Calculated properties

| formula | symmetry | system | theory | remark | net magnetic moment μ [μB/atom] |
|---|---|---|---|---|---|
| rhombohedral VCrSe₃ | R3̄, No. 148 | - | r2SCAN meta-GGA | - | 1.00 |
| monoclinic Na₂Hf₃O₈ | P2₁/m, No. 11 | - | r2SCAN0 | - | 0.00 |
| tetragonal In₄La₉C | I4/m, No. 87 | - | r2SCAN meta-GGA | - | 0.00 |
| half-Heusler TiFeTe | - | - | r2SCAN meta-GGA | - | 0.00 |
| rhombohedral In₂S₃ | R3̄c, No. 167 | - | r2SCAN+rVV10 | - | 0.00 |
| tetragonal Fe₂Pr₂O₃Se₂ | I4/mmm, No. 139 | biaxially strained by +1.5% in the (001) plane | v2-sregTM | doubtful: the run may have ended in a false, metastable or unconverged electronic or spin state | 1.25 |
| rhombohedral Al₄Ir₂Mn | R3̄m, No. 166 | - | r2SCAN meta-GGA | - | 0.48 |
| monoclinic VScLa₂O₆ | P2₁/c, No. 14 | - | r2SCAN+U | - | 0.00 |
| LaAu2In4 | Pnma | - | BEEF-vdW | - | 0.00 |
| Ag2GaBSe4 | I-4 | - | HSE06 hybrid DFT | - | 0.00 |
| rhombohedral Cd₃Pb₅S₈ | R3̄m, No. 166 | - | r2SCAN+rVV10 | - | 0.00 |
| monoclinic Pd₃LaBa₄O₁₂ | C2/m, No. 12 | - | r2SCAN meta-GGA | - | 0.05 |
| Cu2MnF8 | I-42m | - | r2SCAN+U | - | 0.00 |
| tetragonal Ni₅FeSb | P4/mmm, No. 123 | - | r2SCAN meta-GGA | - | 0.00 |
| monoclinic Zr₂MoSe₃Te₃ | Cm, No. 8 | - | HSE06 hybrid DFT | not the ground state | 0.26 |
| Cd3S2Cl2 | I213 | - | r2SCAN+rVV10 | - | 0.00 |
| FeRhO2(SO4) | Fddd | - | r2SCAN+U+rVV10 | - | 0.00 |
| orthorhombic Zn₃Ni₂Co | Cmmm, No. 65 | - | r2SCAN meta-GGA | - | 0.24 |
| orthorhombic Sb₂F₅ | Cmmm, No. 65 | - | r2SCAN+rVV10 | - | 0.00 |
| monoclinic MgNa₂SiS₄ | C2/c, No. 15 | - | r2SCAN+rVV10 | - | 0.00 |
| monoclinic Ti₂CoY₂N₅ | C2/m, No. 12 | - | r2SCAN meta-GGA | - | 0.01 |
| V12W3Mo | P4/mmm | - | r2SCAN meta-GGA | - | 0.26 |
| cubic Ca₆Sr₂P | Fm3̄m, No. 225 | - | r2SCAN meta-GGA | - | 0.13 |
| monoclinic VNp₂K₃Se₆ | C2/m, No. 12 | - | r2SCAN+rVV10 | - | 0.17 |